DFT results

LaYIn₆ intermetallic in P4/mmm by DFT-PBEsol -> intrinsic (phonon-limited) resistivity along the easy transport direction at 300 K 15.37 μΩ·cm, ρ_max/ρ_min over crystal directions 1.02, electron-phonon resistivity at 77 K in the Ziman approximation 3.13 μΩ·cm, relative temperature coefficient of the electron-phonon resistivity, d(ln ρ)/dT, at 300 K 0.346 % per K, Drude transport lifetime τtr at T = 300 K 9.4 fs, DFT-PBEsol intraband plasma frequency 5.79 eV